Q: What does r²SCAN give for Gd3SbO3 in C2/m?
A: The density is 7.89 g/cm³, the energy above competing phases is 13 meV/atom and the cohesive energy is 6.34 eV/atom.

Task: estimate the r²SCAN result for Ta2MnCo9 in P4/mmm.
Answer: density 11 g/cm³

Task: estimate the r2SCAN+rVV10 result for MgNi5As4 in C2/m.
Answer: density 7.35 g/cm³, energy above competing phases 105 meV/atom, cohesive energy 4.14 eV/atom and states at Fermi level 0.50 per eV per atom

Q: What does r²SCAN give for tetragonal BePt2S3 in I-4m2?
A: The density is 7.92 g/cm³ and the energy above competing phases is 27 meV/atom.

Task: estimate the a learned potential result for amorphous Ge18Sb12Se70.
Answer: density 4.356 g/cm³ and number density 31.616 atoms/nm³

Q: What does r²SCAN give for tetragonal NaBaMgGaSe4 in I-4?
A: The density is 4.31 g/cm³, the energy above competing phases is 23 meV/atom and the cohesive energy is 3.70 eV/atom.

Q: What does r2SCAN+D4 give for Hg3Cl2 in Fdd2?
A: The density is 7.70 g/cm³.

Task: estimate the r2SCAN+rVV10 result for amorphous Nb55Si45 oxide (remark: a learned potential made the glass).
Answer: density 3.297 g/cm³, Young's modulus 60.742 GPa, mean coordination of the cations 4.736, mean bond length 1.815 Å and formation energy -2.873 eV/atom